CsYFe2Cl8 [P-1] by r2SCAN+U+rVV10 => formation energy from the elements -1.83 eV per atom
zinc-blende BeS by HSE06+D3 => formation energy from the elements -1.22 eV per atom; vs lab value: formation enthalpy = -56.1 kcal/mol (298 K)
Y3Co4Ge4 [I-43m] by r²SCAN => formation energy from the elements -0.56 eV per atom
ordered ScCuGe0.5Si0.5Sb [P-4m2] by PET-OMat-S (machine-learned potential) => formation energy from the elements -0.40 eV per atom
CsH2PO2 [Pnma] by r²SCAN => formation energy from the elements -1.44 eV per atom
Hf4Cu3 [I4/mmm] by PET-OMAD-S (machine-learned potential) => formation energy from the elements -0.16 eV per atom
HfTiZr2Te8 [C2] by r2SCAN+D3(BJ) => formation energy from the elements -0.98 eV per atom
La2Pd4Ge3As [P-4m2] by r²SCAN => formation energy from the elements -0.90 eV per atom
ZnIn2Te4 [I-42m] by r2SCAN+rVV10 => formation energy from the elements -0.47 eV per atom
Cr2Rh [Fd-3m] by PBEsol => formation energy from the elements -0.03 eV per atom
Sr2GeO4 [P2_1/c] by r²SCAN => formation energy from the elements -2.75 eV per atom
Sr3Bi2Se6 [R-3m] by r2SCAN+rVV10 => formation energy from the elements -1.47 eV per atom